DFT results

NaIrSSe (space group R3m, rhombohedral) by LMBJ → me* 0.48 m_e
Li₂CuRh₃S₆ (space group R3̄, rhombohedral) by rMS-RPBEl → me* 0.38 m_e
La₂GdSbO₇ (space group Imma, orthorhombic) by r2SCAN → me* 0.56 m_e
BeMgSe₂ (space group P4̄m2, tetragonal) by LDA → me* 0.51 m_e
CsLaSeTe (space group R3m) by LDA → me* 0.58 m_e
Zr₂Ni₂InBi (space group I4̄2d, tetragonal) by r2SCAN → me* 0.63 m_e
Cs₄CuAgP₂ (space group C2/m, monoclinic) by r2SCAN+rVV10 → me* 0.40 m_e
Cs₂N₃I (space group P4/mbm, tetragonal) by r2SCAN+D3(BJ) → me* 0.63 m_e
KNa2SmI6 (space group R3) by r2SCAN+rVV10 → me* 8.10 m_e
Cs₂Rb₃AgCl₆ (space group C2/m, monoclinic) by r2SCAN+rVV10 → me* 0.48 m_e
CsCeReN₄ (space group P2₁/m, monoclinic) by r2SCAN → me* 26.00 m_e
Ca2P2O7 (space group C2/m) by HSE06 → me* 0.51 m_e
LaNaOSe (space group P4/nmm, tetragonal) by r2SCAN+D3(BJ) (remark: doubtful) → me* 0.54 m_e
ZnCd₂Al₂Se₆ (space group P1, triclinic) by r2SCAN → me* 0.18 m_e
LiGaMn2O6 (space group R3), spins ferromagnetic by LMBJ → me* 1.05 m_e
12R-Ba₄ZrRu₃O₁₂ by r2SCAN → me* 4.40 m_e
C₂H₆Zn (space group P2₁/c, monoclinic) by r2SCAN+rVV10 → me* 1.20 m_e
Rb₂PbThSe₄ (space group P2/m, monoclinic) by r2SCAN+rVV10 → me* 0.91 m_e
C10H9ClO3 (space group P-1) by r2SCAN+rVV10 → me* 4.70 m_e
Ba₃Be₃As₂PH₃ (space group R3, rhombohedral) by r2SCAN → me* 0.81 m_e
BaAsS₂ (space group C2, monoclinic) by r2SCAN+rVV10 → me* 0.45 m_e
GaBN₂ (space group Aem2, orthorhombic), at 4 GPa by r2SCAN+rVV10 → me* 0.76 m_e
CuAu₂F₈ (space group P1̄, triclinic) by r2SCAN+rVV10 → me* 3.30 m_e
Cs₄AgAuBr₂ (space group I4/mmm, tetragonal) by r2SCAN+rVV10 → me* 0.49 m_e